Simulation summary

Formula  Symmetry  System  Method  Remark  Result
CuAgIn2S2Se2  P1  -  DFT (PBEsol)  -  volume 23.8 Å3/atom
CoRh2Pt  I-4m2  -  DFT (LDA)  -  enthalpy of formation 0.01 eV/atom
Bi2MnCrO6  P1  (110) surface, ending in O over O, O and 2 Bi and, on the other side, ending in O over O and O  r2SCAN+U  -  surface energy γ̄ (mean of top and bottom surfaces) 0.90 J m-2; average isotropic surface stress (positive = tensile) 0.6 N/m
Cd2TeSe  P-4m2  Te on Cd's site  r2SCAN+rVV10 with HSE06 band edges  further charges may be stable  charge-state transition level (2+/+) referenced to the VBM 0.14 eV; charge-state transition level (2+/+) under the CBM 1.21 eV; charge-state transition level (+/0) referenced to the VBM 0.49 eV; charge-state transition level (+/0) under the CBM 0.86 eV